Calculated properties

Crystal, Symmetry, System, Method, Remark, Surface energy [J/m²]
Bi6SnSe10, R-3m, "(0001) surface, ending in Se over Bi, Se, Bi, Se, Se, Bi, Se and Sn", r2SCAN+rVV10, -, 0.15
YMoC2 (101), #62, Y termination above C and Y, DFT (r2SCAN), -, 1.64
bcc strontium (111), -, slab thickness = 13.5 Å, PBEsol+D3(BJ), doubtful: it includes the strain energy of another functional's geometry, 0.56
MnP-type palladium monogermanide (110), #62, slab thickness = 7.6 Å, PET-OMAD-S (machine-learned potential), -, 1.29
Co4Pt, I4/m, "(110) surface, 12.0 Å film", hybrid DFT (HSE06), doubtful: it includes the strain energy of another functional's geometry, 1.90
Ta4Mn3Os (112), #47, non-spin-polarized, DFT (r2SCAN), -, 3.06
Ag2GeSeS2 (010), #36, -, r2SCAN+rVV10, -, 0.37
LaIr3 (10-11), #166, -, DFT (r2SCAN), -, 1.80
PtPdZn4 (110), #12, slab thickness = 13.4 Å, hybrid DFT (HSE06), doubtful: it includes the strain energy of another functional's geometry, 1.25
RbSc3Te4 (0001), #194, -, r2SCAN+rVV10, -, 0.50
TiMo5 (001), #12, -, DFT (r2SCAN), -, 3.22
HfNiSi2, P4/nmm, "(100) surface, 14.6 Å film", r2SCAN+rVV10, -, 2.30
W2Al4Si (20-1), #12, -, DFT (r2SCAN), -, 1.94
AgBiP2Se6 (0001), #148, -, r2SCAN+rVV10, -, 0.14
Ca2PF, Pmmn, "(010) surface, 8.5 Å film", DFT-PBEsol, -, 0.78
Sc6IrAs2 (10-10), #189, slab thickness = 19.0 Å, DFT (LDA), doubtful: it includes the strain energy of another functional's geometry, 1.21